Simulation summary

NaAg2InF8 in No. 97
functional: r2SCAN meta-GGA
F 2p PDOS per atom integrated over occupied states: 5.6
barycentre of the filled part of the F 2p band referenced to the valence band edge E_v: -3.01 eV

Sc3Pd2Ga3Si in No. 189
functional: DFT (PBEsol)
calculated electronic band gap: 0.0 eV

TlIn4Cl5 in No. 87
functional: r²SCAN+rVV10
energy above the convex hull: 92 meV/atom
cohesive energy E_c: 2.92 eV/atom
theoretical density: 4.41 g/cm³
energy of formation including the spin-orbit interaction: -0.942 eV/atom

HfNb3Al2C2 in No. 194
functional: r2SCAN meta-GGA
E_form: -0.6 eV/atom

VNb2 in I4/mmm
functional: DFT-LDA
density of electronic states g(E) within roughly 0.2 eV on either side of the Fermi level: 1.498 states/eV per atom
average v_F: 4.097 10⁵ m/s

Cs2AgAlCl6 in No. 164
functional: r²SCAN+rVV10
Cs 5p PDOS per atom integrated over occupied states: 6.0
barycentre of the filled part of the Cs 5p band referenced to the valence band edge E_v: -7.11 eV
Ag 4d PDOS per atom integrated over occupied states: 9.9
barycentre of the filled part of the Ag 4d band referenced to the valence band edge E_v: -1.75 eV
Al 3p PDOS per atom integrated over occupied states: 1.6
Cl 3p PDOS per atom integrated over occupied states: 5.6

ZrSi2 in No. 63, at 15 GPa
functional: mTASK
calculated electronic band gap: 0.0 eV
experimental value: ZrSi2 (Cmcm) at ambient pressure: band gap = 0 eV (metallic, no gap)

Fe2Pd5 in No. 15
functional: r2SCAN meta-GGA
net magnetic moment μ: 1.2 μ_B/atom